Formula, Space group, Functional, Bulk modulus B0 [GPa]
AgZn2AlSeS3, Cm, DFT-PBEsol, 73
ordered Cd0.5Zn0.5S2C2N2, I-4, DFT-r2SCAN, 9